Calculated properties

We ran HSE06+D3 on trigonal PoS2 [P-3m1] and found that its magnetization M is 0.00 μ_B/atom.
We ran r2SCAN meta-GGA on cubic perovskite CsEuF3 and found that its lightness (L*) is 34, its a* value is 2, its b* is 24 and its chroma C* is 25.
When Zr_C in orthorhombic Si2(CN2)N2 [Aea2] (in equilibrium with the host's decomposition products) is calculated with r2SCAN with HSE06 band edges (remark: further charges may be stable), the formation energy at the VBM for charge state +2 is 1.99 eV, the formation energy at the VBM for charge state +1 is 2.42 eV and the formation energy at the VBM for charge state 0 is 4.32 eV.
When cubic Zr3Ru [Pm-3n] is calculated with GGA-PBEsol (remark: doubtful: two programs disagree under PBEsol), the n at 589 nm is 3.740 and the extinction coefficient k at 589 nm is 4.859.
We ran r2SCAN meta-GGA on MgHg3Te4 [P-43m] and found that its atomic volume is 35.1 Å^3/atom.
When Th2N2S [P-3m1] is calculated with r2SCAN meta-GGA, the N NQCC (absolute value) is 0.247 MHz, the highest-frequency N NQR line is 0.185 MHz, the V_zz(S) is 1.43 ×10²¹ V/m², the EFG asymmetry (S) is 0.00, the S NQCC (absolute value) is 2.39 MHz and the highest-frequency S NQR line is 1.20 MHz.
We ran r2SCAN meta-GGA on Ba2Pd4Sn3As [P-4m2] and found that its mean Bader charge on barium atoms is 1.30 e, its mean Bader charge on palladium atoms is -0.70 e, its mean Bader charge on tin atoms is 0.22 e and its mean Bader charge on arsenic atoms is -0.47 e.
Experiment gives V2O3 (C2/c) an ordered moment of 1.2 μB (monoclinic, for V, low-temperature insulating phase). When monoclinic vanadium sesquioxide is calculated with r2SCAN+U, the largest local moment is 1.46 μB, the μ_0M is 0.00 T and the energy advantage of parallel spin alignment over the best alternative arrangement is -21.6 meV per magnetic atom.
We ran r2SCAN+rVV10 on monoclinic C10H8Cl2N2S2Sn [C2/c] and found that its single-crystal elastic constant C44 is 8.3 GPa, its single-crystal elastic constant C55 is 8.1 GPa, its single-crystal elastic constant C66 is 7.2 GPa, its single-crystal elastic constant C15 is 2.2 GPa, its single-crystal elastic constant C25 is -3.4 GPa and its single-crystal elastic constant C35 is 2.3 GPa.
When tetragonal CsRbCd2Bi2 [P4mm] is calculated with GGA-PBEsol, the atomic volume is 36.5 Å^3/atom.
When the (11-20) surface of AgCu2 [P-3m1] (5.4 Å film) is calculated with SG4, the surface formation energy is 1.48 J/m^2.
When tetragonal Ca2ScPt7P3 [I-4m2] is calculated with r2SCAN meta-GGA, the calculated band-gap energy is 0.00 eV.
We ran r2SCAN+U on the (010) surface plane of triclinic Sc7V9O24 [P1] (terminated by Sc over V2O5, from the bulk band edges) and found that its E_vac − E_VBM is 3.70 eV.
We ran r2SCAN with HSE06 band edges on Zr_Er in monoclinic NdEr3S6 [P2_1/m] (2e site at (0.68, 0.25, 0.0), most favorable growth conditions for the defect) (remark: further charges may be stable) and found that its ΔH_f (E_F = E_VBM + E_g/2) is -0.57 eV.
When the (001) surface of Sr2GeO4 [P21/c] is calculated with r2SCAN meta-GGA, the surface formation energy is 0.83 J/m^2.
When a nanosheet of rhombohedral Tl2ZrBr6 [R-3] (3-layer stack) is calculated with rVV10, the E_vac − E_VBM is 6.72 eV.
We ran HSE06 hybrid DFT on tetragonal CuGa2AsS2 [I-4m2] and found that its calculated band-gap energy is 1.14 eV.
We ran r2SCAN+U on monoclinic Li4FeTeO6 [C2] and found that its effective mass of electrons at an angle of 3° to [101] is 0.56 m_0, its b-axis electron effective mass is 0.63 m_0 and its effective mass of electrons at an angle of 2° to [10−1] is 0.74 m_0.
When MnSe (Fm-3m) is measured, the electronic permittivity is 8 (α, between 0.1 and 1.0 eV, infrared reflectivity dispersion analysis) and the refractive index is 3.12 (at 589 nm). When α-manganese selenide is calculated with HSE06 hybrid DFT, the electronic dielectric constant is 8.06, the optical refractive index is 2.84, the birefringence Δn is 0.000, the below-gap reflectance is 0.230 and the electronic polarizability volume is 6.68 Å³ per formula unit.
When Li6Hf2Zr5TiNi8In6Pb2 [Cm] is calculated with HSE06 hybrid DFT, the magnetization M is 0.00 μ_B/atom.
We ran r2SCAN meta-GGA on cubic MgRuIrSb [F-43m] and found that its DOS(E_F) is 0.29 per eV per atom.
When monoclinic PdTeSe [P2_1/c] (uniaxial strain ε = +0.8% along [010]) is calculated with r2SCAN+rVV10, the min. optical phonon freq. at Γ (imag. as negative) is 43.77 cm^-1.
When rhombohedral Sr6YGa(BO3)6 [R-3] is calculated with r2SCAN meta-GGA, the average vibrational frequency of the strontium atoms is 137 cm^-1, the average vibrational frequency of the yttrium atoms is 187 cm^-1, the average vibrational frequency of the gallium atoms is 231 cm^-1, the average vibrational frequency of the boron atoms is 901 cm^-1 and the average vibrational frequency of the oxygen atoms is 472 cm^-1.
We ran r2SCAN meta-GGA on a neutral Rh vacancy in Li2RhGa [F-43m] (Rh-rich) and found that its formation energy before geometry optimization is 1.67 eV and its change in net magnetic moment is 0.0 μB.